Simulation summary

compound	symmetry	functional	result
tetragonal MnNH	P4/nmm	r²SCAN+rVV10	cell volume V 59.58 Å³; number of atoms in the cell 6
orthorhombic BiMg2CrO6	Cmcm	r²SCAN+U	cell volume V 528.0 Å³; number of formula units Z 4
tetragonal Cs3CuF7	P4/mbm	r2SCAN meta-GGA	cell volume V 426.8 Å³; number of atoms in the cell 22
orthorhombic Mg3HgO4	Pmm2	DFT (PBEsol)	cell volume V 101.4 Å³; number of formula units Z 1